Compound & Space group & Case & Theory & Absolute Seebeck coefficient S(T = 300 K) at doping level N = 1e+18 cm⁻³ [uV/K] & Absolute Seebeck coefficient S(T = 300 K) at doping level N = 1e+19 cm⁻³ [uV/K] & Absolute Seebeck coefficient S(T = 300 K) at doping level N = 1e+20 cm⁻³ [uV/K] \\
\hline
HgCuAgSiSe4 & I-4, #82 & conduction electrons & HSE06 with spin–orbit coupling & -217 & -74 & -31 \\